band alignment (HSE06, as a correction to r²SCAN) run on Al2Te4O11 (10-2) surface [P21/c, no. 14], atoms: as cut, against: InP finished: E_CBM − E_CBM(InP) at the HSE06 level = 1.03 eV, hole barrier height Φh from InP (HSE06) = 1.68 eV, HSE06 min(CBO, VBO) vs. InP = 1.03 eV